| Formula | Symmetry | System | Theory | Remark | Result | experimental value |
|---|---|---|---|---|---|---|
| PbAgLi2 (110) | F-43m | outermost layer PbAgLi2, subsurface PbAgLi2 | r²SCAN | - | work function φ 3.99 eV | - |
| Al5Rh3Ru2 | P4/mmm | - | MACE-MPA-0 (machine-learned potential) | - | min. optical phonon freq. at Γ (imag. as negative) 80.02 cm⁻¹ | - |
| Ga7BN8 | Cm | missing B atom, at the chemical potential limit most favorable to the defect | r2SCAN with HSE06 band edges | - | defect formation energy E^f for a mid-gap Fermi level 4.02 eV | - |
| cubic perovskite strontium cobaltite | Pm-3m | - | r²SCAN | - | local magnetic moment on Co 2.28 μB; local magnetic moment on O 0.19 μB | ordered moment = 2.5 μB (cubic perovskite, single crystal, for Co, high-pressure synthesis) |
| Ca2RhZn6 | P-3m1 | - | r²SCAN | - | cell volume per atom 17.9 Å³/atom | - |
| KRbGeSe2S | C2/m | - | HSE06 | - | calculated bandgap 2.40 eV | - |
| Al3Cu2 | P-3m1 | Li dopant on a Cu site, 1 in every 12 substituted | PBEsol | doubtful | substitution energy E_sub 0.65 eV | - |
| POCl3 | Pnma | - | r2SCAN+rVV10 | - | P 3p orbital occupancy per atom 1.4; occupied P 3p band center relative to the valence band maximum -4.59 eV; O 2p orbital occupancy per atom 4.9; occupied O 2p band center relative to the valence band maximum -1.57 eV; Cl 3p orbital occupancy per atom 5.2; occupied Cl 3p band center relative to the valence band maximum -1.95 eV | - |
| IrO2(101) deposited on Re(10-10) | - | - | r2SCAN+rVV10 | - | work of separation (WoS) 4.36 J m⁻²; shortest interatomic distance across the interface 2.17 Å; work function of IrO2 minus that of Re 0.56 eV | - |
| La6RuPd2 | P21/c | - | r²SCAN | - | avg. Bader vol. (La) 30.8 Å^3; avg. Bader vol. (Ru) 29.1 Å^3; avg. Bader vol. (Pd) 33.9 Å^3 | - |
| ErNaGeO4 | Pnma | - | r²SCAN | - | formation enthalpy -2.72 eV per atom | - |
| Zn2PdNiRh2Ca4 | Cm | - | PBEsol | - | polycrystalline longitudinal sound velocity 4.610 km/s; transverse elastic wave velocity in the polycrystal 2.400 km/s; Debye characteristic temperature from elastic data 296.6 K | - |
| ScCoPdAl | F-43m | - | mBEEF | - | DOS near E_F (about ±0.2 eV) 0.250 states/eV per atom; average v_F 6.346 10⁵ m/s; spin polarization near the Fermi level 72.89 %; highest spin magnetic moment among all atomic sites 1.360 μB | - |
| Cs3RbTe2 | P-4m2 | +1.5% biaxial strain in the (001) plane | r2SCAN+D3(BJ) | - | min. optical phonon freq. at Γ (imag. as negative) 37.14 cm⁻¹; average electronic part of the relative permittivity 3.286; n_∞ (orientational average) 1.813; birefringence Δn (n_e − n_o) -0.006 | - |
| ordered Hf0.75Ti0.25O2 | P-4m2 | in the Hf3ZrO8 lattice | PBEsol | - | calculated bandgap 2.16 eV | - |
| AgHfSi | P-6m2 | - | r²SCAN | - | mean Bader charge on hafnium atoms 1.46 e; mean Bader charge on silver atoms -0.84 e; mean Bader charge on silicon atoms -0.62 e | - |